[DFT (r2SCAN)] Au8 Fe3 in #12 (remark: another spin order may be lower): magnetic moment per formula unit = 10.12 μB
[rev-vdW-DF2] YCo2SiAs in I4mm (remark: another spin order may be lower): magnetic moment = 0.86 μB per formula unit
[r²SCAN+rVV10] As1 In1 Se1 Zn1 in #31: total spin moment = 0.00 μB/formula unit
[LDA+U] Cl2 Co1 in #164 (remark: other calculations of this phase find no net moment): total magnetic moment = 3.0 μB per formula unit
[r²SCAN+rVV10] Ca1 Cd1 Pb1 Sn1 Te4 in #47: magnetic moment = 0.00 μB per formula unit
[r²SCAN+U] Mn1 O8 W2 Y1 in #2: net magnetic moment = 0.00 μB/formula unit
[DFT (r2SCAN)] La1 Rb2 S4 Sb1 in #8: total magnetic moment per formula unit = 0.00 μB
[DFT (PBEsol)] BaLaFeNbO6 in I-4 (remark: other calculations of this phase find no net moment): M_tot = 4.0 μB per formula unit
[r²SCAN+rVV10] C2 N2 S3 Zr1 in #1: total spin moment = 0.00 μB/formula unit
[DFT (r2SCAN)] Na2In3Pb in R-3m: total spin moment = 0.00 μB per formula unit
[DFT (r2SCAN)] NaTaS3 in Pnma: total spin moment = 0.00 μB per formula unit
[DFT (r2SCAN)] Ni2 Pt7 Rh7 Ta4 in #123 (remark: the magnetic order is undecided): M_tot per f.u. = 1.44 Bohr magnetons
[DFT (r2SCAN)] Ta2NbC2N in P63/mmc: magnetic moment = 0.00 μB/formula unit
[DFT (r2SCAN)] Fe1 Mn1 Sn4 in #97: magnetic moment per formula unit = 0.00 μB
[hybrid DFT (HSE06)] AgFeS2 in I-4: total magnetic moment per formula unit = 0.00 μB
[DFT (r2SCAN)] Sr2N2Se in I41/amd: magnetic moment = 0.00 μB/formula unit
[DFT (PBEsol)] La3CoC3 in P4/mmm: total spin moment = 0.00 μB/formula unit
[optB86b-vdW] Ba1 Ir1 O6 Si1 in #149 (remark: another spin order may be lower): magnetic moment = 1.48 μB/formula unit
[TM] Na3CrH6 in C2/m (remark: another spin order may be lower): total magnetic moment = 3.0 μB per formula unit
[DFT (r2SCAN)] beta-BaCu4S3: total spin moment = 0.00 μB per formula unit
[r²SCAN+U] Co1 Cs1 O2 in #141: magnetic moment = 0.00 μB/formula unit
[hybrid DFT (HSE06)] inverse Heusler Mn2CoGa (remark: doubtful: the run may have ended in a false, metastable or unconverged electronic or spin state): magnetic moment per formula unit = 8.01 μB
[PBE+U] Ba3 Ni1 O9 Ta2 in #164 (remark: in its own antiferromagnetic order): magnetic moment = 0.00 μB per formula unit
[PBEsol+SOC] K1 Te6 U2 in #71 (remark: another spin order may be lower): total spin moment = 3.00 μB per formula unit
[r²SCAN+rVV10] Al4 B2 O9 in #36: total spin moment = 0.00 μB/formula unit
[DFT (r2SCAN)] Ba1 Ge1 O6 Sr1 Ti1 in #216: total spin moment per formula unit = 0.00 μB
[DFT (r2SCAN)] Fe1 Pt2 W1 in #123: net magnetic moment = 0.00 μB per formula unit
[vdW-DF2] Co2 Fe1 Ga3 in #123 (remark: doubtful: the cell isn't fully relaxed; other calculations of this phase find no net moment): magnetic moment = 0.55 μB/formula unit
[r²SCAN+rVV10] Bi2 K2 Th1 in #166: magnetic moment per formula unit = 0.00 μB
[DFT (r2SCAN)] Cr1 P4 in #15: net moment per formula unit = 0.00 μB
[DFT (r2SCAN)] Ge1 Mn1 Mo1 V1 in #216 (remark: not the ground state; doubtful): magnetic moment per formula unit = 1.99 μB
[DFT (PBEsol)] C1 Fe2 Sc2 Sn2 in #12 (remark: another spin order may be lower): net magnetic moment = 1.74 μB per formula unit